First-principles data

Crystal, Symmetry, Method, Remark, Result
Pd3Cu, P63/mmc, DFT-LDA, -, volume of the conventional unit cell (Z = 2) 107.8 Å³; volume per atom 13.48 Å³
MnVCo6Ga4, C2/m, GGA-PBEsol, -, unit-cell volume 274.1 Å³; number of atoms in the cell 24
Ti4TaFe, C2/m, r2SCAN meta-GGA, -, unit cell volume (12 atoms) 189.2 Å³
Y6C3BrCl5, Cm, rev-vdW-DF2, -, unit cell volume (30 atoms) 658.1 Å³
S2O3Cl3, C2, r²SCAN+D4, -, conventional cell volume 699.8 Å³; number of atoms in the cell 32
NiSO4·H2O, C2/c, PBE+D3, D3 may have made this false, conventional cell volume 344.9 Å³; number of atoms in the cell 36
ScInGaN3, P3m1, GGA-PBEsol, -, cell volume (Z = 1) 66.39 Å³
D019 Mg3Cd, -, revPBE, -, volume of the conventional unit cell 180.8 Å³; number of formula units Z 2; volume per atom 22.60 Å³
SrCuSF, P4/nmm, r2SCAN meta-GGA, -, unit cell volume 134.2 Å³; number of formula units Z 2
Fe4CoGa5, P4/mmm, GGA-PBEsol, -, unit cell volume (10 atoms) 115.8 Å³
Co2NiCu, P2/m, GGA-PBEsol, -, unit cell volume 42.41 Å³; number of atoms in the cell 4
Be2Si2C3, I-4m2, r2SCAN meta-GGA, -, unit cell volume 861.4 Å³; number of atoms in the cell 98; volume per atom 8.790 Å³